Within LDA+U, rhombohedral RuGaF$_6$ in R$\bar{3}$, rhombohedral is found to have a largest spin moment on one atom of 0.807 μB.

Within SCAN, rhombohedral MnTiBr$_6$ in R$\bar{3}$, rhombohedral is found to have a largest spin moment on one atom of 4.465 μB.

trigonal Cu$_2$CrGaO$_4$ in P$\bar{3}$m1, trigonal (spins up-up-down) was studied in HSE06, where its largest spin moment on one atom equals 2.871 μB and its energy relative to the parallel start equals -10.69 meV per Cr atom.

Within PBEsol, the (11-20) surface of SrPuO4 in R-3m (3.9 Å film) is found to have a largest spin moment on one atom of 1.878 μB.

Within PBEsol, monoclinic TiWCoCu in Pm, monoclinic (remark: doubtful) is found to have a largest spin moment on one atom of 0.132 μB.

Within PBE+U, Mn3Fe4HgO12 in C2/m is found to have a largest spin moment on one atom of 4.230 μB.

Within r2SCAN+D3(BJ)-ATM, tetragonal Cs$_2$MoF$_5$ in P4/mmm, tetragonal (+1.5% biaxial strain in the (001) plane, other dimensions held) (remark: not the ground state) is found to have a largest spin moment on one atom of 1.948 μB, an energy relative to the unstrained cell of 1.254 meV/atom and a mean in-plane stress, positive in tension of 0.571 GPa.

CuZn2As2O8 in P-1 was studied in rev-vdW-DF2+U, where its largest spin moment on one atom equals 0.703 μB.